DFT results

According to r2SCAN, La4SnSi (space group P21/m) has a net magnetic moment of 0.03 μB/atom.
According to r2SCAN, Sr3Ga3Ge2NbO14 (space group P321) has a strongest Raman line of 548 cm-1, a strongest Raman line percent of area of 19, a strongest Raman line efficiency of 57 ×10⁻⁹ per cm per sr, a total Raman efficiency of 300 ×10⁻⁹ per cm per sr and a mean electronic permittivity of 3.45.
At the r2SCAN+rVV10 level, Imma BaPbO3(121) on P42/nmc ZrO2(100) shows a work of separation of 2.02 J/m², a shortest distance across of 2.01 Å and an interface dipole of 0.05 eV.
According to HSE06, tetragonal Ba₂Cu₃AmO₆ (space group P4/mmm) has a computed least direct gap of 1.93 eV.
According to r2SCAN, monoclinic K₂Ca₂WO₆ (space group C2/m) has a nearest neighbours (W–O) of 1.94 Å, a nearest neighbours (Ca–O) of 2.32 Å and a nearest neighbours (K–O) of 2.68 Å.
At the r2SCAN level, tetragonal Bi₂VSbO₈ (space group I4̄) (1/1 SL) shows a formation energy of -1.78 eV/atom.
According to r2SCAN+rVV10, amorphous Si77H12N11 at 2.346 g/cm³ (remark: a learned potential made the glass) has a pressure of 1.2 GPa.
At the MACE-MPA-0 (machine-learned potential) level, Eu3Sn2Se2Te3 (space group R3m) shows a lowest optical phonon at the zone centre (negative if imaginary) of 24.80 cm⁻¹.
At the r2SCAN level, tetragonal Sr₂AuZn₄Si₃ (space group P4̄m2) shows a formation energy of -0.38 eV/atom.
At the r2SCAN+rVV10 and r2SCAN level, rhombohedral RbLuSe₂ (space group R3̄m) shows a mean longitudinal polar phonon of 24 meV.
According to r2SCAN+rVV10, monoclinic Tl₂SrNpSe₄ (space group P2/m) has a sizes of spin moments (with spin-orbit coupling, Np) of 2.92 μB.
At the r2SCAN+rVV10 level, NiGe(001) (Pnma)/YIr₂(100) (Fd3̄m) shows a work of separation of 3.75 J/m², a shortest distance across of 2.43 Å and a contact potential of 0.68 eV.
At the HSE12s level, a thin film exposing the (010) face of CaIr₂B₂ (t ≈ 9 Å, outermost Ca atoms replaced with Sr) shows a computed band gap of 0.00 eV.
At the PBEsol level, trigonal CdZn₃S₃Te (space group P3m1) (-0.75% [11̄00] uniaxial strain) shows a lowest optical phonon at the zone centre (negative if imaginary) of 36.54 cm⁻¹.
According to evGW0@r2SCAN, trigonal Li₃LaAs₂ (space group P3̄m1) has an onset of strong absorption (10 per μm) of 1.656 eV, a reflectance at 589 nm of 35.24 %, a refractive index at 589 nm of 3.677, an extinction coefficient at 589 nm of 0.916, a refractive index at 193 nm of 1.658 and an extinction coefficient at 193 nm of 2.326.
At the r2SCAN+rVV10 level, glassy Ta₁₅.₂Ti₁₂.₈Nb₂.₄O₆₉.₆ (remark: a learned potential made the glass) shows a Cahill-Pohl minimum thermal conductivity at 300 K of 0.88 W/(m K), a Cahill-Pohl minimum thermal conductivity at high temperature of 0.96 W/(m K), a longitudinal speed of sound of 4.66 km/s and a transverse speed of sound of 2.47 km/s.
At the r2SCAN level, tetragonal Nb₃P (space group I4̄) shows an interband ε2 (0.5 eV) of 105, an interband ε2 (0.75 eV) of 75, an interband ε2 (1 eV) of 54, an interband ε2 (1.25 eV) of 42, an interband ε2 (1.5 eV) of 38 and an interband ε2 (2 eV) of 28.
According to PBEsol, RbCuS (space group I4/mmm) (started as I4/mmm) has a mean electronic relative permittivity of 3.547, a long-wavelength refractive index (mean over directions) of 1.883 and a birefringence (extraordinary less ordinary index) of -0.239.
At the r2SCAN level, Pd2Ge (space group P4/nmm) (-2.4% biaxial strain in the (001) plane) shows a computed band gap of 0.00 eV.
According to r2SCAN, hexagonal Ce₃CuSiS₇ (space group P6₃) has an electron mass (in the ab plane) of 19 m_e and an electron mass (along c) of 8.9 m_e.
According to PBEsol, YAlO₃ perovskite (+1.2% [100] uniaxial strain) has a static dielectric constant of 17.0. Experiment gives unstrained YAlO3 (Pnma) a static permittivity of 16 (298 K).
At the r2SCAN with HSE06 band edges level, the point defect Ga_La in orthorhombic Sr₂LaGaO₅ (space group Fmmm) shows an emission width at 300 K (hole capture at charge -2) of 0.68 eV.
At the r2SCAN level, rhombohedral Sc₄Ni₃Pt (space group R3̄m) shows a reflectance (450 nm) of 35 %, a reflectance (550 nm) of 33 %, a reflectance (633 nm) of 43 % and a reflectance (650 nm) of 45 %.
According to r2SCAN+rVV10, the (010) surface of Cd4SbP3 (space group Pc) has a surface energy of 0.70 J/m2.